Simulation summary

At the r2SCAN level, InGaN2 in I-42d shows a K_0 of 166 GPa.

At the r2SCAN level, NaHSO4·H2O in Cc, monoclinic shows a K_0 of 28 GPa.

According to r2SCAN+rVV10, C16H18Cu3N2O18P4 in P-1 has a K_0 of 30 GPa.

At the r2SCAN level, Pd2Pt2SeS3 in P-4m2, tetragonal shows a K_0 of 119 GPa.